Computed values

HSE06 hybrid DFT predicts that cobalt on the vanadium site in O11Se2V2 [C2/c] has a transition level above valence band (+1/-1) of 2.26 eV and a transition level below conduction band (+1/-1) of 1.47 eV.